First-principles data

Q: What does DFT-r2SCAN give for ZnBeGe2N4 (I-4)?
A: The static dielectric constant ε_0 is 9.7.

Q: What does DFT-r2SCAN give for B-Nb2O5 (C2/c)?
A: The static dielectric constant ε_0 is 35.1.
Experiment gives Nb2O5 (amorphous) a static permittivity of 41.4 (ac value).

Q: What does DFT-r2SCAN give for Y2ZnS4 (Fd-3m)?
A: The static dielectric constant ε_0 is 14.2.

Q: What does r2SCAN+rVV10, with HSE06's ε∞ give for rutile manganese(II) fluoride (#136)?
A: The static dielectric constant ε_0 is 7.6.

Task: estimate the r2SCANh result for rock-salt CaSe (Fm-3m).
Answer: static dielectric constant ε_0 10.7
Experiment gives it a static permittivity of 7.8.

Task: estimate the r2SCAN+D3(BJ) result for O6SbScSr2 (#87).
Answer: static dielectric constant ε_0 19.2
As measured, O6SbScSr2 (tetragonal) has a static permittivity of 12.5 (at 1 MHz).

Task: estimate the DFT-r2SCAN result for Ag2S3Si (#9).
Answer: static dielectric constant ε_0 9.2

Task: estimate the DFT-r2SCAN result for Li2YScS4 (P2/m).
Answer: static dielectric constant ε_0 20.6